[r²SCAN+rVV10] HgIn₂S₂ in P6̄m2: total spin moment per formula unit = 0.00 μB